We ran DFT (r2SCAN) on Ti₃PdO (space group Cmcm) and found that its magnetic moment is 0.00 μB per formula unit.
We ran AM05 on Mn₃CuN (space group P4̄m2) and found that its magnetic moment is 0.01 μB per formula unit.
When CsZnVCl₆ (space group C2) is calculated with r²SCAN+U+rVV10, the net moment is 0.00 μB/formula unit.
We ran r²SCAN+rVV10 on Rb₂MgSiS₄ (space group Fddd) and found that its total magnetic moment is 0.00 μB/formula unit.
We ran r²SCAN+U on SrPu(PO₄)₂ (space group C2/m) and found that its magnetic moment per formula unit is 4.00 μB.
We ran DFT (r2SCAN) on MnCo₃Ni₄Ge₄ (space group Pnnm) and found that its total magnetic moment per formula unit is 1.27 μ_B.
When V₃Se₄Te₂ (space group P3m1) is calculated with rev-vdW-DF2 (remark: other calculations of this phase find no net moment), the net magnetic moment is 2.63 μB per formula unit.
We ran r²SCAN+U on Ho₂NiMnO₆ (space group P2₁/c) (remark: 4f moments left out) and found that its net magnetic moment is 5.0 μB per formula unit.
When GeSbSe (space group C2/m) is calculated with r²SCAN+rVV10, the net magnetic moment is 0.00 μB per formula unit.
When HfRhGe (space group F4̄3m) is calculated with DFT (r2SCAN), the magnetic moment is 0.00 μB/formula unit.
When MgZn₂Se₃ (space group Cc) is calculated with r²SCAN+rVV10, the total spin moment is 0.00 μB per formula unit.
When GaV₂Cl₆ (space group C2/m) is calculated with r²SCAN+U+rVV10, the magnetic moment per formula unit is 0.00 μB.
We ran r²SCAN+U+rVV10 on Cu5O2(AsO4)2 (space group P-1) and found that its total magnetic moment is 0.00 μB/formula unit.
When Rb₃HoO₃ (space group C2/m) is calculated with DFT (r2SCAN) (remark: 4f moments left out), the magnetic moment is 0.00 μB/formula unit.
When BaAgFeAs₂ (space group F222) is calculated with RPBE, the total spin moment is 0.00 μB/formula unit.
When Y₄NiMnCr₂O₁₂ (space group P1̄) is calculated with DFT (r2SCAN), the net magnetic moment is 5.0 μB/formula unit.
We ran BLYP on VFe (space group Imma) (remark: another spin order may be lower) and found that its magnetic moment is 1.11 μB/formula unit.
We ran rev-vdW-DF2 on HfZrV₂N₄ (space group P3m1) (remark: another spin order may be lower) and found that its magnetic moment is 0.79 μB per formula unit.
We ran DFT (r2SCAN) on PdAu2Ga3 (space group P21/m) and found that its net magnetic moment is 0.00 μB/formula unit.
We ran DFT (LDA) on SrMnSeO₆ (space group P312) (remark: other calculations of this phase find no net moment) and found that its net moment per formula unit is 3.00 μB.
We ran DFT (PBEsol) on TiCo4Pt (space group F-43m) and found that its net magnetisation is 5.45 μB per formula unit.
We ran DFT (r2SCAN) on TiNbNi₂ (space group P3̄m1) and found that its total spin moment is 0.35 μB/formula unit.
We ran r²SCAN+rVV10 on Ba₂Eu₂ON₂ (space group I4/mmm) (remark: the magnetic order is undecided) and found that its magnetic moment per formula unit is 13.50 μB.
We ran B3LYP on skutterudite EuRu₄Sb₁₂ and found that its total magnetic moment is 7.00 μB per formula unit.